DFT results

At the DFT-r2SCAN level, Sc2MgTiB4N2 [R-3m, no. 166] shows a phonon-limited resistivity at room temperature along the most conductive direction (r2SCAN, with any spin-orbit correction) of 14.10 μΩ cm. According to r2SCAN+rVV10 shifted to the HSE06 gap, BaAg2SiSe2S2 [Fmm2, no. 42] has a refractive index n_a at 589 nm of 2.68, a real part of the refractive index for E ∥ b at 589 nm of 2.70 and a refractive index n_c at 589 nm of 2.49. According to DFT-HSE06, C22H24Cl4Cu2N6S2 [P-1, no. 2] has a maximum absolute site-projected moment within Cu spheres of 0.68 μ_B. At the DFT-r2SCAN level, the (100) surface plane of nickel digermanide [Cmce, no. 64] (2 Ge termination above Ni and, on the other side, Ni termination above 2 Ge) shows an average surface energy of the two slab faces of 1.30 J m⁻² and an isotropic part of the mean tensile surface stress of 2.4 N/m.